Simulation summary

compound  symmetry  system  functional  result
Y3CuGeS7  P63  Cu on Y's site  r2SCAN with HSE06 band edges  (2-/4-) thermodynamic transition level above the valence band edge 2.75 eV; (2-/4-) thermodynamic transition level below the conduction band edge 0.11 eV
Ca11Al14O32  C2  Si on Al's site, site 4c at 0.02 0.13 0.29  r2SCAN with HSE06 band edges  (1+/0) thermodynamic transition level above the valence band edge 4.70 eV; (1+/0) thermodynamic transition level below the conduction band edge 0.20 eV